1. RbNaCuF6 (Ima2): DFT-r2SCAN computed band gap 0.00 eV
2. C10H18CdN4O8 (C2/m): r2SCAN+rVV10 gap slope with pressure -103 meV/GPa, computed gap slope with log volume 2.06 eV, computed least direct gap slope with log volume 1.60 eV, hydrostatic bulk modulus 19.9 GPa
3. KClF6 (R-3): r2SCAN shifted to the HSE06 gap refractive index at 589 nm (across c) 1.87, refractive index at 589 nm (along c) 1.89
4. YBiO2Se (P2_1/m): DFT-r2SCAN bulk over shear modulus 2.88, longitudinal sound speed 4.27 km/s, transverse sound speed 2.08 km/s, mean sound speed 2.34 km/s, Debye temperature 260 K, minimum lattice thermal conductivity 0.65 W/(m K)
5. RuRh4 (I4/m): DFT-r2SCAN states at the Fermi level 1.22 per eV per atom
6. Zn(NH3)2Cl2 (Ima2): DFT-HSE06 computed band gap 5.90 eV
7. VO2F (Cmm2): r2SCAN+U static permittivity 64.2
8. BaSr7Nb8O24 (Pm-3m): DFT-r2SCAN wavelength (dip in reflectance) 510 nm, reflectance (dip in reflectance) 0.0 %
9. Mg3HgS3Se (Cm): DFT-HSE06 energy of formation -1.21 eV/atom
10. Na5Eu4Si4O16F (I-4): DFT-HSE06 computed least direct gap 3.52 eV
11. alpha-TiNI (Pmmn), Nb_{Ti}: DFT-HSE06 transition level above valence band (+1/0) 0.55 eV, transition level below conduction band (+1/0) 0.00 eV
12. a-Ge20As19Se37S24: r2SCAN+rVV10 (remark: a learned potential made the glass) mean Born charge (As) 1.29 e, mean Born charge (Ge) 2.55 e, mean Born charge (S) -1.47 e, mean Born charge (Se) -1.11 e